First-principles data

* CuSbAsO6 (C2/c): r2SCAN and HSE06 static dielectric constant 10.7
* ReAlSi (I4mm): r2SCAN static dielectric constant 35.6
* BaK2O7Ta2 (I4/mmm, tetragonal), in the K2SrTa2O7 lattice: r2SCAN+D3(BJ) static dielectric constant 28.4
* Sr3Sc4O9 (R3): r2SCANh static dielectric constant 29.4
* AgBS2 (I-42d, tetragonal): r2SCAN static dielectric constant 9.4
* CuMg2O8V2 (P2_1/c, monoclinic): r2SCAN+U, with HSE06's ε∞ static dielectric constant 9.1
* SSe7Zn8 (F-43m, cubic): r2SCAN static dielectric constant 9.4
* Cs2S3TeY2 (P3m1, trigonal), (0001) biaxial strain, ε = -1.5%: PBEsol static dielectric constant 13.2
* Bi7Ta3O18 (P1): r2SCAN static dielectric constant 74.6
* GaLiMg2S4 (I-42m, tetragonal): r2SCAN+D4 static dielectric constant 6.7
* O12ReSc6 (R-3, rhombohedral): r2SCAN and HSE06 static dielectric constant 26.3
* SSe3Zn4 (P-43m, cubic): r2SCAN static dielectric constant 9.3
* La2Si2O7 (lanthanum disilicate) (C2/m, monoclinic), in the La2Ti2O7 lattice: r2SCAN+D3(BJ)-ATM static dielectric constant 16.1
* Cr2MnNiO6 (R3, rhombohedral): r2SCAN+U and HSE06 static dielectric constant 11.5
* RbKGaF5 (Pmmm): r2SCAN+D4 static dielectric constant 5.6
* TlBiS2 (thallium bismuth sulfide) (R-3m, rhombohedral): r2SCAN and r2SCAN+rVV10 static dielectric constant 85.1
* HgTeO3 (P-1): r2SCAN static dielectric constant 17.6
* monoclinic gallium oxide: r2SCAN static dielectric constant 10.9 [measured: static permittivity 10 (β, monoclinic)]
* Pd4Sb4TiZr2 (I-42m, tetragonal): r2SCAN static dielectric constant 21.5
* C6H4CdN4S2 (P2_1/m, monoclinic): r2SCAN and r2SCAN+rVV10 static dielectric constant 5.1
* Cl3CsLi2 (Pbcn, orthorhombic): r2SCAN and r2SCAN+rVV10 static dielectric constant 6.0
* B2CdO6Pb (R-3, rhombohedral): r2SCAN static dielectric constant 11.2
* Sr2ThLi2Se5 (C2/m), on the lattice of Sr2ThLi2S5: r2SCAN static dielectric constant 13.1
* Cs2HgSnTe4 (I-42m, tetragonal): PBEsol (remark: doubtful) static dielectric constant 11.8